Computed values

Zr3Co8Zn in R3m (double counting: fixed, kelvin: 600) was studied in r²SCAN+DMFT at 600 K with a fixed double counting, paramagnetic, where its Eg (DMFT, paramagnetic) equals 0.0 eV and its m*/m_band (DMFT) equals 1.44. ZrNbMo₂ in P4/mmm was studied in DFT-r2SCAN, where its mean atomic volume equals 17.6 Å³/atom. Al on Si's site next to interstitial H in ZrSiO4 in I41/amd was studied in DFT-HSE06, where its complex binding energy (energy cost of separating the pair) for Fermi level at the valence band maximum equals 0.21 eV, its complex binding energy (energy cost of separating the pair) for Fermi level in the middle of the gap equals 0.76 eV, its complex binding energy (energy cost of separating the pair) for Fermi level at the host's own trapped electron's level equals -0.19 eV and its complex binding energy (energy cost of separating the pair) for neutral pair from neutral constituents equals 5.97 eV. SrCu₃O₄ in Pm3̄n was studied in r²SCAN+U (remark: not an altermagnet), where its degree of spin polarisation of a current flowing in the best direction equals 0.00 %, its maximum altermagnetic splitting ΔE_max equals 0.00 eV and its mean altermagnetic spin-splitting energy ⟨ΔE⟩ equals 0.000 eV. Within r²SCAN with HSE06 band edges, a La vacancy defect (Vac_{La}) in La₃Cu₃Sb₄ in I4̄3d (in the growth regime where the defect forms most readily) is found to have an energy of defect formation with the Fermi level at the gap centre of 2.37 eV. Pr₂Mo₂C₃ in P2₁/c was studied in DFT-r2SCAN, where its absorptive part of the interband relative permittivity at 0.5 eV equals 48, its absorptive part of the interband relative permittivity at 0.75 eV equals 34, its absorptive part of the interband relative permittivity at 1 eV equals 29, its absorptive part of the interband relative permittivity at 1.25 eV equals 22, its absorptive part of the interband relative permittivity at 1.5 eV equals 20 and its absorptive part of the interband relative permittivity at 2 eV equals 16. TlPbSbCl₆ in P3̄1c was studied in r²SCAN+rVV10, where its ΔE_hull equals 76 meV atom⁻¹, its atomisation energy per atom equals 2.97 eV per atom, its mass per unit volume equals 4.21 g/cm^3 and its SOC-corrected formation energy equals -1.122 eV per atom. Within r²SCAN+rVV10, NH₄NaSO₄·2H₂O(101) surface in P2₁2₁2₁ (outermost layer H (out of H₅NaO₂), subsurface H (out of HO), N, H, H₂O, O (out of HO), H₄NaO₂ (out of H₅NaO₂) and O) is found to have a γ_surf of 0.34 J/m2. C₂₆H₃₂N₂O₁₃ in C2 was studied in DFT-HSE06, where its calculated direct band gap equals 4.57 eV and its calculated Eg^SOC equals 4.57 eV. Within DFT-r2SCAN, La₂SiO₄Se in Pbcm (for T = 300 K) is found to have a cubic anharmonicity of the forces at classical thermal amplitudes as a percentage of the harmonic term of 15, a percentage contribution of four-phonon processes to the scattering of heat-carrying phonons of 6 and a wave-like tunneling share of κL in percent of 12. Within DFT-r2SCAN, RhZn2In in I4/mmm is found to have a L* of 75, a redness (a*) of -1, a b* of -2 and a CIE 1976 a,b chroma of 2. Tl₂Ag₂HfTe₄ in C2/m was studied in r²SCAN+rVV10, where its ΔE_hull equals 21 meV atom⁻¹, its atomisation energy per atom equals 3.56 eV per atom, its mass per unit volume equals 8.34 g/cm^3 and its SOC-corrected formation energy equals -0.443 eV per atom. Cd₂OS in Cmc2₁ was studied in DFT-r2SCAN, where its C11 equals 129 GPa, its C12 equals 62.1 GPa, its C13 equals 60.7 GPa, its C22 equals 135 GPa, its C23 equals 75.6 GPa and its C33 equals 83.2 GPa. CuAu-I-type MnPd (-2.25% [110] uniaxial strain) was studied in DFT-r2SCAN, where its avg. transverse strain εT equals 0.694 %. Interstitial S in Mg6Se5S in C2/m (in the growth that favours it most) was studied in r²SCAN with HSE06 band edges (remark: further charges may be stable), where its formation energy E_f of the defect with charge 0 for a Fermi level at the top of the valence band equals 1.81 eV, its formation energy E_f of the defect with charge -1 for a Fermi level at the top of the valence band equals 5.44 eV and its formation energy E_f of the defect with charge -2 for a Fermi level at the top of the valence band equals 8.35 eV. Hf on the Si site (Hf_{Si}) in Na₂HfSi₂O₇ in P1̄ (lattice site 2i, frac. coords [0.19, 0.56, 0.66]) was studied in r²SCAN with HSE06 band edges, where its ZPL position for electron capture by a center of charge +1 equals 5.25 eV, its Franck-Condon shift dFC for capture of an electron by a center of charge +1 equals 1.59 eV, its average phonon energy for electron capture in charge state +1 equals 59 meV, its Huang–Rhys factor S (lower bound, electron capture, q = +1) equals 27.2, its classical barrier for nonradiative electron capture in the +1 charge state equals 2.10 eV and its luminescence peak if a centre of charge +1 captures an electron radiatively equals 3.66 eV. Within DFT-HSE06, InGaPSb in Pmm2 is found to have a softest optical mode frequency at q = 0 (negative if unstable) of 36.18 1/cm. A Sn substitutional on As (Sn_{As}) in FeAs₄ in C222₁ (Wyckoff 8c, x = 0.18, y = 0.19, z = 0.62, in the chemical potential limit that most favors the defect) was studied in r²SCAN with HSE06 band edges, where its formation energy E_f of the defect with charge 0 for a Fermi level at the top of the valence band equals 1.74 eV and its formation energy E_f of the defect with charge -1 for a Fermi level at the top of the valence band equals 1.76 eV. Within r²SCAN+U, Mn₅O₈ in C2/m is found to have a n(Mn 3d) per atom summed over filled states of 4.9, a centre of gravity of the occupied Mn 3d states with respect to the top of the valence band of -3.59 eV, a n(O 2p) per atom summed over filled states of 5.0 and a centre of gravity of the occupied O 2p states with respect to the top of the valence band of -3.79 eV. Within DFT-r2SCAN, Sc₃HfTi₂N₆ in C2/m is found to have a C11 of 495 GPa, a C12 of 120 GPa, a C13 of 124 GPa, a C22 of 498 GPa, a C23 of 126 GPa and a C33 of 495 GPa. PrNi₄As₂ in P4₂/mnm was studied in DFT-r2SCAN, where its formation energy equals -0.58 eV per atom. NaLaPt₂O₆ in R3 was studied in HSE06 with independent particles, where its HSE06 Abbe number equals 16.8, its electronic dielectric constant ε∞ (HSE06, IPA) equals 4.88 and its linear absorption coefficient at a wavelength of 193 nm from HSE06 hybrid-functional bands equals 109.14 per μm. RhAsO₄ in Cmmm was studied in DFT-r2SCAN, where its mean Rh Bader volume equals 11.1 Å^3, its mean As Bader volume equals 6.5 Å^3 and its mean O Bader volume equals 10.5 Å^3. Within r²SCAN+rVV10, amorphous Si-B-H-C (18 at.% B, 15 at.% H and 5 at.% C, balance Si, mass density 2.402 g cm⁻³) (remark: a learned potential made the glass) is found to have a pressure of 3.6 GPa.